crystal & symmetry & functional & reflectivity (450 nm) [%] & reflectivity (550 nm) [%] & reflectivity (633 nm) [%] & reflectivity (650 nm) [%] \\
\hline
InZn28 & I-43m, #217 & DFT (r2SCAN) & 89 & 86 & 86 & 86 \\
Y4Bi2PTe & P2/m & r2SCAN+rVV10 & 38 & 33 & 34 & 35 \\
Zr2Mn3Al & P63/mmc & DFT (r2SCAN) & 53 & 55 & 58 & 59 \\
NiFe & Pmmn, #59 & DFT (r2SCAN) & 61 & 60 & 61 & 61 \\
NiRh5Al4 & P4/mmm & DFT (r2SCAN) & 54 & 55 & 57 & 57 \\
Au2Pd3Ca & P6/mmm, #191 & DFT (r2SCAN) & 54 & 60 & 62 & 62 \\
Ca3La5Se8 & R-3m & r2SCAN+rVV10 & 9 & 16 & 16 & 16 \\
PtTe2I & C2/m, #12 & r2SCAN+rVV10 & 63 & 59 & 50 & 49 \\